Q: What does DFT-PBE give for trigonal Ga3PAsSb [P3m1]?
A: The unit cell volume is 148.6 Å³ and the number of atoms in the cell is 6.

Q: What does DFT-HSE06 give for rhombohedral ZnAlPSe [R3m]?
A: The unit cell volume (hexagonal axes) is 259.9 Å³ and the number of formula units Z is 3.

Task: estimate the PET-MAD-S 1.6 (machine-learned potential) result for GaSb.
Answer: unit cell volume 231.3 Å³ and number of formula units Z 4

Task: estimate the DFT-PBEsol result for cubic ScPb2TaS6 [Fm-3m].
Answer: volume of the unit cell 904.1 Å³ and number of formula units Z 4

Q: What does PET-OMat-S (machine-learned potential) give for tetragonal Mg4Ni3In [P4/mmm]?
A: The unit cell volume is 127.7 Å³ and the number of atoms in the cell is 8.

Q: What does PET-OMat-S (machine-learned potential) give for tetragonal Be12V [I4/mmm]?
A: The conventional cell volume (26 atoms) is 216.4 Å³.

Task: estimate the DFT-r2SCAN result for monoclinic La2CuGaO6 [P21/c].
Answer: volume of the conventional unit cell 233.2 Å³, number of atoms in the cell 20 and volume per atom 11.66 Å³

Task: estimate the PET-OMat-S (machine-learned potential) result for hexagonal BaSi2 [P6/mmm].
Answer: cell volume 76.09 Å³ and number of formula units Z 1

Task: estimate the HSEsol result for Hg2AlBr5 [C2221].
Answer: unit-cell volume 1226 Å³ and number of atoms in the cell 32

Task: estimate the DFT-r2SCAN result for In2Al3N5 [P21].
Answer: unit cell volume (80 atoms) 976.8 Å³

Task: estimate the DFT-r2SCAN result for Sn3Ge3S2Te4 [Cm].
Answer: unit cell volume 685.7 Å³ and number of formula units Z 2

Task: estimate the PET-OMAD-S (machine-learned potential) result for orthorhombic AlGe [Cmc21].
Answer: volume of the unit cell 170.7 Å³, number of formula units Z 4 and volume per atom 21.34 Å³